hexagonal MnFe2As3 in P6_3/mmc by r2SCAN => conventional cell volume 188.0 Å³, number of atoms in the cell 12, volume per atom 15.67 Å³
orthorhombic Ta2Co2AlAs in Pmm2 by PBEsol => cell volume V 91.12 Å³, number of formula units Z 1
trigonal Ga2AlAs3 in P3m1 by PBE => cell volume 284.3 Å³, number of formula units Z 2, volume per atom 23.69 Å³
Sn2RuSe6 in C2/m by r2SCAN+rVV10 => volume of the conventional unit cell 435.6 Å³, number of atoms in the cell 18, volume per atom 24.20 Å³
tetragonal GdCrO4 in I4_1/amd by PBE => conventional cell volume (Z = 4) 333.8 Å³, volume per atom 13.91 Å³
tetragonal CuPuOS in P4/nmm by r2SCAN+rVV10 => volume of the unit cell (Z = 2) 123.9 Å³
monoclinic Ti2V4MoWSi4 in Cm by HSE06 => volume of the conventional unit cell 330.6 Å³, number of formula units Z 2
tetragonal Ba2AlTaO6 in P4/mmm by PBE => volume of the unit cell (Z = 1) 132.8 Å³
orthorhombic Zr2TiO6 in Fddd by r2SCAN => cell volume 960.5 Å³, number of formula units Z 8
monoclinic Au4Ag in C2/m by PBEsol => unit cell volume 169.2 Å³, number of atoms in the cell 10
rhombohedral Er3NiPd in R3 by r2SCAN => volume of the conventional unit cell (hexagonal axes) 1005 Å³, number of atoms in the cell 45
cubic NbVMo2 in Fm-3m by r2SCAN+rVV10 => unit-cell volume 248.5 Å³, number of formula units Z 4
rhombohedral Ga2PSb in R3m by PBEsol => cell volume V (hexagonal axes) 290.2 Å³, number of formula units Z 3
hexagonal YN in P6_3/mmc by LDA => cell volume 65.66 Å³, number of atoms in the cell 4
tetragonal CsKTe in P4/nmm by PBE => cell volume V (6 atoms) 292.7 Å³, volume per atom 48.78 Å³
monoclinic PtTa2P3F3 in Cm by LDA => unit-cell volume (Z = 2) 269.2 Å³, volume per atom 14.96 Å³